DFT results

When MnScInS4 [Imma, #74] (temperature: 600 K) is calculated with r2SCAN, the a-axis lattice thermal conductivity is 2.5 W/(m·K), the lattice thermal conductivity along the b axis is 2.9 W/(m·K) and the lattice thermal conductivity along [001] is 2.5 W/(m·K).

When Ge4Te3Se [R3m] is calculated with r2SCAN+rVV10, the E_hull is 47 meV per atom, the cohesive energy (E_coh) is 3.37 eV per atom, the calculated density is 5.92 g/cc and the formation energy with SOC is -0.060 eV per atom.

When AsTe3 [R-3m, #166] is calculated with r2SCAN+rVV10, the calculated density is 6.44 g/cc, the ΔE vs. competing phases is 38 meV per atom and the cohesive energy (E_coh) is 2.61 eV per atom.

When Cr replacing Sn in tetragonal rutile SnO2 (under the most favorable growth conditions for the defect) is calculated with r2SCAN with HSE06 band edges, the defect formation energy at mid-gap is 0.76 eV.

We ran r2SCAN on LaRh3Ga2 [P6/mmm] and found that its lattice parameter a is 5.640 Å and its c lattice constant is 3.807 Å.

When RbSrScCl6 [P-31c, #163] is calculated with r2SCAN+rVV10, the formation energy is -2.59 eV per atom.

When C13H11N3O2Os [P-1, #2] is calculated with r2SCAN+rVV10, the n(N 2p) per atom summed over filled states is 3.5, the mean energy of the filled nitrogen 2p states measured from the valence band edge is -5.24 eV, the n(H 1s) per atom summed over filled states is 0.6 and the mean energy of the filled hydrogen 1s states measured from the valence band edge is -6.15 eV.

We ran r2SCAN+rVV10 with HSE06 band edges on the rhombohedral Y2C(0001)/β-BaB2O4(11-20) contact (remark: this method failed a lab check: a barrier's change between two metals on one substrate) and found that its n-type Schottky barrier height is 0.13 eV and its p-type Schottky barrier height is 6.59 eV.